DFT results

Calculations on VZnGa (P4/nmm) with r²SCAN yield a R(450 nm) of 66 %, a R(550 nm) of 61 %, a R(633 nm) of 59 % and a R(650 nm) of 60 %. Calculations on CaMnCmTiO₆ (Pc) with r2SCAN+U yield a ΔE_f of -3.15 eV per atom. Calculations on RuGa2 (P4/mmm) with GGA-PBEsol yield an atomic volume of 16.6 A^3/atom. Calculations on MgP₃O₉ (Cc) with HSE yield an electronic contribution to the dielectric constant of 4.21, a refractive index of 2.05, a linear birefringence of 1.190, a normal-incidence reflectivity from ε_∞ of 0.119 and an α_el of 20.4 Å³ per formula unit. With r2SCAN+D4, we obtain for BiAuTe₃Cl (P3̄m1) a net spin moment of 0.00 μ_B/atom. Calculations on Ag₂In₂STe₃ (C2) with GGA-PBEsol (remark: without LO-TO splitting) yield a highest phonon wavenumber at q = 0 (without LO–TO splitting) of 277 cm⁻¹. Calculations on p-type transport in Ta₂NiS₅ (Cmcm) with r2SCAN + spin-orbit coupling (remark: The undoped crystal's own electrons and holes change the coefficient by 10 μV/K or more up to 10²⁰ per cm³ at 300 K, up to 10²⁰ at 600 K and up to 10²¹ at 900 K, and the second set's often at heavier doping and lower temperature too. Those values, of which some even have their sign reversed, hang on the gap, and on giving electrons and holes the same relaxation time. r2SCAN usually makes a gap too narrow. HSE06 gives these bands a gap of 0.46 eV) yield a max. power factor/τ (T = 300 K) of 5.7 ×10¹⁰ W/(m K² s) and a max. power factor/τ (T = 600 K) of 4.5 ×10¹⁰ W/(m K² s). With r2SCAN + spin-orbit coupling, we obtain for n-type carriers in calcium ferrite-type SrIn₂O₄ a 300 K Seebeck coefficient when doped to 1e+18 carriers per cubic centimeter of -326 μV K⁻¹, a 300 K Seebeck coefficient when doped to 1e+19 carriers per cubic centimeter of -146 μV K⁻¹ and a 300 K Seebeck coefficient when doped to 1e+20 carriers per cubic centimeter of -39 μV K⁻¹. Calculations on AgPSe₃ (C2/m) with r2SCAN+rVV10 yield an effective mass of holes at 11° to the bc-plane normal of 0.62 m0, a hole effective mass at 11° from the c axis of 0.80 m0 and an effective mass of holes in the b direction of 1.2 m0. Calculations on K₃YAs₂O₆ (P3̄m1) with r²SCAN yield an As–O nearest-neighbor distance of 1.76 Å, an Y–O nearest-neighbor distance of 2.25 Å and a K–O nearest-neighbor distance of 2.83 Å. With r2SCAN+U, we obtain for Ba₂CoO₄ (P2₁/c) a B_0 of 65 GPa. Calculations on K on Ba's site in BaCl2·H2O (Pnma) with r2SCAN with HSE06 band edges (remark: further charges may be stable) yield a (0/-) acceptor level above the valence band of 1.59 eV and a (0/-) acceptor level below the conduction band of 5.03 eV. With HSE06 + spin-orbit coupling, we obtain for PtSiSb (Pbca) an intrinsic carrier concentration at 300 K of 9.9e+15 cm⁻³, an intrinsic carrier concentration at 600 K of 1.6e+18 cm⁻³ and an intrinsic carrier concentration at 900 K of 1.2e+19 cm⁻³. With GGA-PBEsol, we obtain for ScTa₃Zr₂ (P6̄2m) (on the lattice of ScHf3Zr2) a D(E) averaged from about 0.2 eV below to about 0.2 eV above E_F of 1.335 states/eV per atom, a direction-averaged ω_p of 3.022 eV, an ω_p (basal plane) of 2.852 eV, a c-axis Drude plasma frequency of 3.336 eV, a direction-averaged ρλ of 13.08 10⁻¹⁶ Ω m² and a ρ_0λ within the basal plane of 15.83 10⁻¹⁶ Ω m². With r²SCAN, we obtain for HfMn₄Al (F4̄3m) an elastic stiffness constant C11 of 166 GPa, an elastic stiffness constant C12 of 42.1 GPa and an elastic stiffness constant C44 of 84.6 GPa. With DD-RSH-CAM, we obtain for Al_Mg in Mg₂HgSe₃ (Cc) (site 4a at 0 0.08 0) a (+/0) donor level above the valence band of 2.81 eV and a (+/0) donor level below the conduction band of 0.03 eV. With HSE, we obtain for chalcopyrite CdSnAs2 (I-42d) a calculated largest gap near E_F of 0.208 eV and a calculated energy separation between the highest filled and lowest empty states of 0.208 eV. Experimentally, CdSnAs2 (I-42d) has a band gap of 0.26 eV (chalcopyrite, 298 K). With r2SCAN with HSE06 band edges, we obtain for Mg_Y in YBi(PO₄)₂ (I4̄m2) (in the growth that favours it most) (remark: further charges may be stable) a defect formation energy of the 0 charge state for E_F at the valence band edge of 2.12 eV and a defect formation energy of the -1 charge state for E_F at the valence band edge of 2.99 eV. Calculations on PbZrO3 (R-3) with r2SCAN+rVV10 yield a vibrational Helmholtz energy A_vib at 50 K of 54 meV/atom, a vibrational Helmholtz energy A_vib at 100 K of 51 meV/atom, a vibrational Helmholtz energy A_vib at 200 K of 37 meV/atom, a vibrational Helmholtz energy A_vib at 298 K of 15 meV/atom, a vibrational Helmholtz energy A_vib at 600 K of -91 meV/atom and a vibrational Helmholtz energy A_vib at 1000 K of -288 meV/atom. With r²SCAN, we obtain for Cd on In's site next to Zn on In's site in zinc-blende InP (F-43m) an E_bind ((Cd_In–Zn_In)′′ from Cd_In′ + Zn_In′, positive if bound) of -0.28 eV. Calculations on Sr_Ag in AgZnInTe₃ (Cm) (in the growth that favours it most) with r2SCAN+rVV10 with HSE06 band edges yield an E_form (E_F at midgap) of 1.74 eV. With r²SCAN, we obtain for As substituting for S (site 2 of 3) in Y3CuSiS7 (P63) (1 in 14) a lattice parameter a of 9.970 Å, a c of 5.707 Å, a mean distance between the dopant and the closest atom of 2.308 Å and a change in average atomic volume of 1.132 %. With r²SCAN, we obtain for TaNiP (Pnma) a phonon band center of 227 cm⁻¹, a T_D derived from the average phonon frequency of 435 K, a largest phonon DOS gap of 97 cm⁻¹, a phonon zero-point energy E_ZP of 42.2 meV/atom and a mass-specific isochoric heat capacity at 298 K of 0.246 J g⁻¹ K⁻¹. Calculations on CoInSn₄ (C2/c) with r²SCAN yield a log-log slope of magnetic moment versus volume of 1.87 and a bulk modulus of elasticity of 43.9 GPa. Calculations on the (110) surface of Ni4OF6 (P4/mbm) (slab: large) with the study of adsorption in HSE06 (starting from r2SCAN's structures) yield a CO adsorption energy (HSE06) of -0.65 eV. With DD-RSH-CAM, we obtain for N on O's site in Ba3MgTa2O9 (P-3m1) (site 3e at 0.5 0 0) (remark: further charges may be stable) a (0/-) acceptor level above the valence band of 2.79 eV and a (0/-) acceptor level below the conduction band of 3.31 eV. With r2SCAN+rVV10, we obtain for C₁₄H₉N₃O₃ (P2₁) an average QTAIM atomic volume of C of 10.1 Å3, an average QTAIM atomic volume of H of 6.3 Å3, an average QTAIM atomic volume of O of 15.5 Å3 and an average QTAIM atomic volume of N of 13.2 Å3. Calculations on Sc2Mn2C3 (C2/m) with r²SCAN yield an average partial charge on scandium by Bader partitioning of 1.69 e, an average partial charge on manganese by Bader partitioning of 0.81 e and an average partial charge on carbon by Bader partitioning of -1.67 e. Calculations on Na₂SO₃ (P3̄) with revTPSS yield a ΔE_f of -1.66 eV per atom. As measured, it has a formation enthalpy of -1090 kJ/mol (trigonal, 298 K). Calculations on double perovskite Ca₂ScTaO₆ with r²SCAN yield a wavenumber shift per unit pressure of the highest-lying mode of 4.8 cm-1/GPa, a −∂ln ν/∂ln V for the topmost phonon mode of 0.99, a minimum of −∂ln ω_i/∂ln V over modes with ω_i ≥ 50 cm-1 of 0.7 and an elastic bulk modulus of 169 GPa. With rev-vdW-DF2, we obtain for ZrMo₂O₈ (C2/m) a ΔE_f of -2.47 eV per atom. With r2SCAN+rVV10, we obtain for Ca₅Sb₃ (P6₃/mcm) a shear modulus G of 29.0 GPa, an E of 70.2 GPa, a ν of 0.21, a density of 3.85 g/cm3, a bulk modulus of elasticity of 38.7 GPa and a universal anisotropic index of 0.45.